Calculated properties

paraelectric hexagonal YMO [P63/mmc]
functional: r2SCAN+U and HSE06
strongest IR peak position: 226 1/cm
integrated IR intensity (strongest peak): 1899 km/mol
total infrared absorption intensity: 5015 km/mol
highest LO frequency of the IR-active modes: 780 1/cm

Ag2AuPS4 [Fmm2]
functional: r2SCAN
strongest IR peak position: 563 1/cm
integrated IR intensity (strongest peak): 836 km/mol
total infrared absorption intensity: 2407 km/mol
highest LO frequency of the IR-active modes: 595 1/cm

Nd4N2Se3 [C2/c]
functional: r2SCAN
strongest IR peak position: 397 1/cm
integrated IR intensity (strongest peak): 2187 km/mol
total infrared absorption intensity: 8551 km/mol
highest LO frequency of the IR-active modes: 561 1/cm

BaBiVO5 [P-1]
functional: r2SCAN
strongest IR peak position: 724 1/cm
integrated IR intensity (strongest peak): 1953 km/mol
total infrared absorption intensity: 7123 km/mol
highest LO frequency of the IR-active modes: 912 1/cm

NaErCl4 [P2/c]
functional: r2SCAN+rVV10 and r2SCAN
strongest IR peak position: 267 1/cm
integrated IR intensity (strongest peak): 191 km/mol
total infrared absorption intensity: 924 km/mol
highest LO frequency of the IR-active modes: 315 1/cm

Cu2SiSe3 [Cc]
functional: r2SCAN
strongest IR peak position: 290 1/cm
integrated IR intensity (strongest peak): 384 km/mol
total infrared absorption intensity: 1225 km/mol
highest LO frequency of the IR-active modes: 445 1/cm

Hf4Ca4O11 [Pm]
functional: r2SCAN
strongest IR peak position: 247 1/cm
integrated IR intensity (strongest peak): 3292 km/mol
total infrared absorption intensity: 23423 km/mol
highest LO frequency of the IR-active modes: 791 1/cm

Ta4FeNiO12 [Cmmm]
functional: r2SCAN+U and HSE06
strongest IR peak position: 279 1/cm
integrated IR intensity (strongest peak): 7860 km/mol
total infrared absorption intensity: 27034 km/mol
highest LO frequency of the IR-active modes: 875 1/cm

Bi5Gd3O12 [I-43m]
functional: r2SCAN and HSE06
strongest IR peak position: 400 1/cm
integrated IR intensity (strongest peak): 5864 km/mol
total infrared absorption intensity: 17883 km/mol
highest LO frequency of the IR-active modes: 647 1/cm

barium trisulfide [P21212]
functional: r2SCAN+rVV10 and r2SCAN
strongest IR peak position: 169 1/cm
integrated IR intensity (strongest peak): 85.8 km/mol
total infrared absorption intensity: 532 km/mol
highest LO frequency of the IR-active modes: 463 1/cm

thallium gallium diselenide [I4/mcm]
functional: r2SCAN+rVV10 and r2SCAN
strongest IR peak position: 212 1/cm
integrated IR intensity (strongest peak): 401 km/mol
total infrared absorption intensity: 856 km/mol
highest LO frequency of the IR-active modes: 259 1/cm

Al3O3N [R-3m]
functional: r2SCAN
strongest IR peak position: 455 1/cm
integrated IR intensity (strongest peak): 1312 km/mol
total infrared absorption intensity: 6293 km/mol
highest LO frequency of the IR-active modes: 999 1/cm